compound	space group	functional	unit cell volume [Å³]	number of formula units Z
TaNb3	Fm-3m	PBEsol	280.2	4